Simulation summary

## Mg2 N1 Sn1 (P6₃/mmc)
DFT-r2SCAN results
average QTAIM atomic volume of Mg: 5.8 Å3
average QTAIM atomic volume of Sn: 35.1 Å3
average QTAIM atomic volume of N: 20.9 Å3

## Ba3 La1 O6 Rh1 (R3̄c)
DFT-r2SCAN results
average QTAIM atomic volume of Ba: 23.2 Å3
average QTAIM atomic volume of La: 19.1 Å3
average QTAIM atomic volume of Rh: 12.0 Å3
average QTAIM atomic volume of O: 14.0 Å3

## Ca1 Cu1 Ge1 La1 (F4̄3m)
DFT-r2SCAN results
average QTAIM atomic volume of Ca: 14.4 Å3
average QTAIM atomic volume of La: 23.9 Å3
average QTAIM atomic volume of Cu: 25.3 Å3
average QTAIM atomic volume of Ge: 33.3 Å3

## Ga3 Ti2 Zr3 (P6₃/mcm)
DFT-r2SCAN results
average QTAIM atomic volume of Zr: 17.9 Å3
average QTAIM atomic volume of Ti: 12.4 Å3
average QTAIM atomic volume of Ga: 23.7 Å3

## Ga4 Ir1 La1 (Cmcm)
DFT-r2SCAN results
average QTAIM atomic volume of La: 21.5 Å3
average QTAIM atomic volume of Ir: 22.8 Å3
average QTAIM atomic volume of Ga: 17.8 Å3

## LaNi2SnGe (P4/nmm)
DFT-r2SCAN results
average QTAIM atomic volume of La: 21.2 Å3
average QTAIM atomic volume of Ni: 15.5 Å3
average QTAIM atomic volume of Sn: 21.7 Å3
average QTAIM atomic volume of Ge: 18.9 Å3

## β-K2SO4-type rubidium zinc bromide
r2SCAN+rVV10 results
average QTAIM atomic volume of Rb: 29.5 Å3
average QTAIM atomic volume of Zn: 13.4 Å3
average QTAIM atomic volume of Br: 41.4 Å3

## C₈H₆ClNO₂ (P2₁2₁2₁)
r2SCAN+rVV10 results
average QTAIM atomic volume of C: 8.8 Å3
average QTAIM atomic volume of H: 5.5 Å3
average QTAIM atomic volume of O: 15.9 Å3
average QTAIM atomic volume of N: 13.2 Å3
average QTAIM atomic volume of Cl: 29.4 Å3

## InAsS3 (Pnma)
r2SCAN+rVV10 results
average QTAIM atomic volume of In: 14.8 Å3
average QTAIM atomic volume of As: 20.0 Å3
average QTAIM atomic volume of S: 26.9 Å3

## Cs2CaCl3F (Immm)
r2SCAN+rVV10 results
average QTAIM atomic volume of Cs: 37.5 Å3
average QTAIM atomic volume of Ca: 12.6 Å3
average QTAIM atomic volume of Cl: 34.8 Å3
average QTAIM atomic volume of F: 18.9 Å3

## C₁₀H₁₅ClN₄O₄ (P2₁)
r2SCAN+rVV10 results
average QTAIM atomic volume of C: 7.4 Å3
average QTAIM atomic volume of H: 5.8 Å3
average QTAIM atomic volume of O: 14.8 Å3
average QTAIM atomic volume of N: 11.0 Å3
average QTAIM atomic volume of Cl: 30.3 Å3

## Ga4 Ru3 Sc1 (Pmma)
DFT-r2SCAN results
average QTAIM atomic volume of Sc: 10.4 Å3
average QTAIM atomic volume of Ru: 18.0 Å3
average QTAIM atomic volume of Ga: 13.1 Å3

## KBiCl4 (C2/c)
r2SCAN+rVV10 results
average QTAIM atomic volume of K: 22.4 Å3
average QTAIM atomic volume of Bi: 20.6 Å3
average QTAIM atomic volume of Cl: 35.5 Å3

## Ca2ZrTaN4 (P2/m)
DFT-r2SCAN results
average QTAIM atomic volume of Ca: 11.4 Å3
average QTAIM atomic volume of Zr: 10.9 Å3
average QTAIM atomic volume of Ta: 10.8 Å3
average QTAIM atomic volume of N: 14.0 Å3

## Bi1 O6 Pt1 Te1 (P3̄1c)
DFT-r2SCAN results
average QTAIM atomic volume of Bi: 18.9 Å3
average QTAIM atomic volume of Pt: 13.3 Å3
average QTAIM atomic volume of Te: 10.3 Å3
average QTAIM atomic volume of O: 13.6 Å3

## In6GaBi2 (C2/m)
r2SCAN+rVV10 results
average QTAIM atomic volume of In: 26.0 Å3
average QTAIM atomic volume of Ga: 22.3 Å3
average QTAIM atomic volume of Bi: 32.9 Å3